DFT results

With r²SCAN, we obtain for Ru2PdGa3 [P4/mmm] a magnitude of e²qQ/h at the Pd site of 89.8 MHz and a highest Pd NQR frequency of 26.9 MHz.